DFT results

We ran r2SCAN on Sc6WO12 (R-3) and found that its mass density is 4.98 g cm⁻³, its energy relative to competing phases is -10 meV/atom and its crystal binding energy relative to isolated atoms is 7.03 eV per atom.
When Sc8AsP5S2 (Immm) is calculated with r2SCAN, the volume is 18.7 Å³/atom.
We ran r2SCAN+rVV10 with HSE06 band edges on hexagonal BN (0001) covered by cubic InP (110) and found that its valence band step from BN to InP is 1.23 eV and its conduction band step from BN to InP is -2.91 eV.
We ran HSE06 with spin–orbit coupling on n-type conduction in GeAs2Se4 (R-3m) and found that its Seebeck coefficient at 600 K and a carrier concentration of 1e+18 cm⁻³ is -518 μV/K, its Seebeck coefficient at 600 K and a carrier concentration of 1e+19 cm⁻³ is -330 μV/K, its Seebeck coefficient at 600 K and a carrier concentration of 1e+20 cm⁻³ is -172 μV/K and its Seebeck coefficient at 600 K and a carrier concentration of 1e+21 cm⁻³ is -100 μV/K.
We ran r2SCAN on thorium oxyselenide (P4/nmm) and found that its electron mass m* in the basal (ab) plane is 0.40 m0 and its electron m* (∥ c) is 1.1 m0.
We ran r2SCAN with spin–orbit coupling on intermetallic Pt2CuIn (P4/mmm) (remark: The undoped crystal's own electrons and holes change the coefficient by 10 μV/K or more up to 10²¹ per cm³ at 300 K, up to 10²¹ at 600 K and up to 10²¹ at 900 K, and the second set's often at heavier doping and lower temperature too. Those values hang on the overlap, and on giving electrons and holes the same relaxation time) and found that its relaxation-time-normalized electrical conductivity of the undoped crystal at 300 K is 490 ×10¹⁸ per Ω m s, its relaxation-time-normalized electrical conductivity of the undoped crystal at 600 K is 490 ×10¹⁸ per Ω m s and its relaxation-time-normalized electrical conductivity of the undoped crystal at 900 K is 490 ×10¹⁸ per Ω m s.
When yttrium molybdenum oxide (YMoO3) (Pnma) is calculated with r2SCAN+U and HSE06, the wavenumber of the most intense infrared band is 527 cm^-1, the IR intensity of the most intense mode is 854 km/mol, the total infrared intensity is 4354 km/mol and the frequency of the highest polar LO mode is 688 cm^-1.
We ran r2SCAN on NiGe (P6/mmm) and found that its interband ε2 at 3 eV is 7.2 and its interband ε2 at 5 eV is 11.
When palladium aluminum iridium oxide (PdAlIrO6) (P-31c) is calculated with HSE06, the calculated band gap in one spin channel is 1.87 eV.
We ran PBEsol+DMFT at 600 K with a fixed double counting, paramagnetic on Co2GeSi (P2_1) and found that its Eg (DMFT, paramagnetic) is 0.0 eV, its DMFT mass enhancement is 1.36, its DMFT-calculated electronic heat capacity coefficient per f.u. is 2.6 mJ/(mol K²), its equal-time local moment from DMFT is 1.34 Bohr magnetons and its long-time local moment from DMFT is 0.10 Bohr magnetons.
We ran r2SCAN+rVV10 on the (100) facet of barium palladium arsenide (Ba2PdAs2) (C2/m) (Ba termination above As) and found that its half the trace of the surface stress tensor (tensile positive) is -1.1 N/m.
When Bi3Y6TeSe2 (C2/m) is calculated with r2SCAN+rVV10 (remark: metallic, and in good metals electrons carry most of the heat), the ratio of bulk to shear moduli (K/G) is 1.71, the longitudinal wave velocity is 4.14 km/s, the speed of sound (transverse waves) is 2.37 km/s, the mean sound velocity vm is 2.64 km/s, the ΘD is 258 K and the κL,min is 0.53 W/(m·K).
We ran r2SCAN+rVV10 with HSE06 band edges on a Sr vacancy defect (Vac_{Sr}) in strontium magnesium antimonide (SrMg2Sb2) (P-3m1) and found that its charge-state transition level (0/−) referenced to the VBM is 0.04 eV, its charge-state transition level (0/−) under the CBM is 1.47 eV, its charge-state transition level (−/2−) referenced to the VBM is 0.14 eV and its charge-state transition level (−/2−) under the CBM is 1.36 eV.
When CuCrS2 (P3m1) is calculated with r2SCAN, the modulus of the chromium nuclear quadrupole coupling e²Qq/h is 3.20 MHz and the highest-frequency Cr NQR line is 1.60 MHz.
When ZnIn2S4 (P63mc) is calculated with r2SCAN+rVV10 and r2SCAN, the wavenumber of the most intense infrared band is 234 cm^-1, the IR intensity of the most intense mode is 633 km/mol, the total infrared intensity is 2324 km/mol and the frequency of the highest polar LO mode is 384 cm^-1.
When GaAs0.6875Sb0.3125/Al0.6875Ga0.3125As0.6875Sb0.3125 on GaAs(001) is calculated with HSE06 with spin–orbit coupling, the conduction band step from GaAs0.6875Sb0.3125 to Al0.6875Ga0.3125As0.6875Sb0.3125 is 0.0806 eV, the valence band step from Al0.6875Ga0.3125As0.6875Sb0.3125 to GaAs0.6875Sb0.3125 is 0.363 eV, the calculated band gap of GaAs0.6875Sb0.3125 is 0.909 eV and the calculated band gap of Al0.6875Ga0.3125As0.6875Sb0.3125 is 1.35 eV.